{"formula": "L10 PdZn", "sg": "P4/mmm", "xc": "PET-OMAD-S (machine-learned potential)", "volume of the conventional unit cell [Å³]": 27.37, "number of atoms in the cell": 2}
{"formula": "LaHg2", "sg": "P6/mmm", "xc": "r²SCAN", "volume of the conventional unit cell (Z = 1) [Å³]": 79.56}
{"formula": "Ba3Tm2O6", "sg": "R3", "xc": "r²SCAN", "volume of the conventional unit cell (hexagonal axes) [Å³]": 596.0, "number of formula units Z": 3}
{"formula": "Mo3Mn8Si8", "sg": "Pnma", "xc": "r²SCAN", "volume of the conventional unit cell (76 atoms) [Å³]": 981.2}